Simulation summary

compound  symmetry  functional  result
Tl2SrTe2  #166  r2SCAN+rVV10  density-of-states mass of conduction electrons 1.3 m_0; effective density of states at the conduction band edge at 300 K 3.5e+19 cm^-3; E_CB2 − E_CB1 0.45 eV; effective mass (holes) 0.32 m_0; hole density-of-states effective mass 0.31 m_0; effective density of states in the valence band at 300 K 4.4e+18 cm^-3
CsTm(SeO3)Cl2  #14  DFT-r2SCAN  conduction-band effective mass 5.30 m_0